Computed values

According to r²SCAN, monoclinic calcium bismuth oxide CaBi2O4 (C2/m) has a c_v at 298 K of 0.283 J/g·K. At the r²SCAN+rVV10 level, hexagonal lanthanum silver tin selenide La3AgSnSe7 (P63) shows a c_v at 298 K of 0.241 J/g·K.